1. tetragonal Ti2CrCo (P4/mmm, no. 123): PBEsol+DMFT electronic heat capacity coefficient 10.004 mJ/(mol K²)
2. cubic CoFe7 (Fm-3m, no. 225): PBEsol+DMFT electronic heat capacity coefficient 160.56 mJ/(mol K²)
3. tetragonal TiCo (P4/mmm, no. 123): PBEsol+DMFT electronic heat capacity coefficient 10.972 mJ/(mol K²)
4. Ni6N (P-31m): PBEsol+DMFT electronic heat capacity coefficient 23.429 mJ/(mol K²)
5. hexagonal CoAl3 (P63/mmc, no. 194): PBEsol+DMFT electronic heat capacity coefficient 1.864 mJ/(mol K²)
6. LaTi2B2 (I4/mmm): PBEsol+DMFT electronic heat capacity coefficient 11.395 mJ/(mol K²)
7. tetragonal Nb3Pd (P4/mmm, no. 123): PBEsol+DMFT electronic heat capacity coefficient 10.152 mJ/(mol K²)
8. tetragonal ZrCrGe (I4/mmm, no. 139): PBEsol+DMFT electronic heat capacity coefficient 9.831 mJ/(mol K²)